{"compound": "Cs₂NaMnF₆", "space_group": "I4/mmm", "method": "r2SCAN+U and HSE06", "highest infrared-active longitudinal optical mode frequency [cm^-1]": 579}
{"compound": "CaB4O7", "space_group": "Pmn21", "method": "r2SCAN", "highest infrared-active longitudinal optical mode frequency [cm^-1]": 1345}
{"compound": "CaScF₅", "space_group": "C2/c", "method": "r2SCAN", "highest infrared-active longitudinal optical mode frequency [cm^-1]": 674}
{"compound": "LiSi₂B", "space_group": "P4₂/nmc", "method": "r2SCAN", "highest infrared-active longitudinal optical mode frequency [cm^-1]": 692}
{"compound": "Cd₄TeSe₂S", "space_group": "I4̄2m", "method": "r2SCAN and r2SCAN+rVV10", "highest infrared-active longitudinal optical mode frequency [cm^-1]": 285}
{"compound": "BaAgP3O9", "space_group": "P212121", "method": "r2SCAN", "highest infrared-active longitudinal optical mode frequency [cm^-1]": 1310}
{"compound": "cadmium orthoborate", "space_group": "Pnnm", "method": "r2SCAN", "highest infrared-active longitudinal optical mode frequency [cm^-1]": 1353}
{"compound": "AgP₂O₆", "space_group": "Cmcm", "method": "r2SCAN and HSE06", "highest infrared-active longitudinal optical mode frequency [cm^-1]": 1312}
{"compound": "NiSc₂TiO₆", "space_group": "R3", "method": "r2SCAN+U and HSE06", "highest infrared-active longitudinal optical mode frequency [cm^-1]": 763}
{"compound": "YVF5", "space_group": "C2/c", "method": "r2SCAN+U and HSE06", "highest infrared-active longitudinal optical mode frequency [cm^-1]": 635}
{"compound": "BiMg₂VO₆", "space_group": "Cmcm", "method": "r2SCAN", "remark": "has imaginary modes", "highest infrared-active longitudinal optical mode frequency [cm^-1]": 983}
{"compound": "brannerite-type ZnV2O6", "space_group": "C2/m", "method": "r2SCAN", "highest infrared-active longitudinal optical mode frequency [cm^-1]": 987}
{"compound": "CsC4O3SF9", "space_group": "P21", "method": "r2SCAN and r2SCAN+rVV10", "highest infrared-active longitudinal optical mode frequency [cm^-1]": 1338}
{"compound": "Ca₄P₂O", "space_group": "I4/mmm", "method": "r2SCAN", "highest infrared-active longitudinal optical mode frequency [cm^-1]": 504}
{"compound": "LiEuPS₄", "space_group": "I4₁/acd", "method": "r2SCAN and HSE06", "highest infrared-active longitudinal optical mode frequency [cm^-1]": 587}
{"compound": "LiBaAs", "space_group": "P6̄m2", "method": "r2SCAN and r2SCAN+rVV10", "highest infrared-active longitudinal optical mode frequency [cm^-1]": 383}
{"compound": "Sr₂CoTeO₆", "space_group": "P1̄", "method": "r2SCAN+U and HSE06", "highest infrared-active longitudinal optical mode frequency [cm^-1]": 747}
{"compound": "La2ZnCoO6", "space_group": "R-3", "method": "r2SCAN+U and HSE06", "highest infrared-active longitudinal optical mode frequency [cm^-1]": 681}
{"compound": "Ba3Co(CN)3", "space_group": "P63/m", "method": "r2SCAN", "highest infrared-active longitudinal optical mode frequency [cm^-1]": 1735}
{"compound": "CoUS₃", "space_group": "Pnma", "method": "PBEsol+U", "highest infrared-active longitudinal optical mode frequency [cm^-1]": 372}
{"compound": "calcium bismuth tantalate", "space_group": "Cmc2₁", "method": "r2SCAN", "highest infrared-active longitudinal optical mode frequency [cm^-1]": 900}
{"compound": "CuAlGeTe₄", "space_group": "I4̄", "method": "r2SCAN and r2SCAN+rVV10", "highest infrared-active longitudinal optical mode frequency [cm^-1]": 325}
{"compound": "Ca₂CrRuO₆", "space_group": "C2/m", "method": "r2SCAN+U and HSE06", "highest infrared-active longitudinal optical mode frequency [cm^-1]": 794}
{"compound": "ScCrN2", "space_group": "R-3m", "method": "r2SCAN and HSE06", "highest infrared-active longitudinal optical mode frequency [cm^-1]": 718}